Q: What does DFT (r2SCAN) give for KNaEuTaO5 (P4/nmm)?
A: The rms displacement at 298 K (Ta, c) is 0.067 Å, the rms displacement at 298 K (Ta, perpendicular to c) is 0.070 Å, the rms displacement at 298 K (O, c) is 0.113 Å and the rms displacement at 298 K (O, perpendicular to c) is 0.093 Å.

Task: estimate the BLYP result for HfWSn (I4/mmm).
Answer: formation energy 0.05 eV per atom

Q: What does r2SCAN+rVV10 give for Ag2InGaSSe3 (P1)?
A: The volume is 24.9 Å³ per atom.

Q: What does r2SCAN+rVV10 with HSE06 band edges give for a manganese-on-magnesium substitution in ordered Mg0.25Hg0.25Zn0.5Se (I-42m)?
A: The transition level above valence band (+1/0) is 0.22 eV and the transition level below conduction band (+1/0) is 1.76 eV.

Q: What does r2SCAN+rVV10 with HSE06 band edges give for the 1L ZrS3/Al (111) interface (remark: this method failed a lab check: a barrier's change between two contacts, against spectra)?
A: The electron barrier is 0.0777 eV and the hole barrier is 1.95 eV.

As measured, PtTe2 (P-3m1) has a linear thermal expansion coefficient of 27 10⁻⁶/K (Cd(OH)2 type, powder, along c, 293 to 864 K, high-temperature X-ray diffraction).
Q: What does r2SCAN+rVV10 give for PtTe2 (P-3m1)?
A: The thermal expansion at 300 K (a) is 5.8 ppm/K, the thermal expansion at 300 K (b) is 5.8 ppm/K and the thermal expansion at 300 K (c) is 23.0 ppm/K.

Q: What does r2SCAN+U give for PbNi6Mn2Te3O18 (P63/m)?
A: The electrons per atom (filled shells, Mn 3d) is 5.2, the band centre from the valence band top (filled shells, Mn 3d) is -2.09 eV, the electrons per atom (filled shells, Te 5s) is 0.7, the band centre from the valence band top (filled shells, Te 5s) is -10.25 eV, the electrons per atom (filled shells, Te 5p) is 1.3 and the band centre from the valence band top (filled shells, Te 5p) is -6.14 eV.

Task: estimate the DFT (r2SCAN) result for TaFeAl (Amm2).
Answer: magnetisation 0.26 T and spin polarisation at Fermi level 17 %

Task: estimate the HLE17 result for RbCsS (F-43m).
Answer: mean electron effective mass 0.42 electron masses

Task: estimate the hybrid DFT (HSE06) result for Mo2MnS2Se4 (P3m1) (remark: not the ground state).
Answer: density of states within about 0.2 eV of the Fermi level 0.074 states/eV per atom, spin polarisation near the Fermi level 99.56 % and largest spin moment on one atom 3.598 μB

Q: What does r2SCAN+U give for a (110)-oriented surface of Rb2NaCoF6 (Immm) (terminated by NaCoF4 over F, from the bulk band edges)?
A: The surface electron affinity is 5.18 eV.

Task: estimate the DFT (r2SCAN) result for a film of PtSi on InP (001).
Answer: interface energy 0.736 J/m²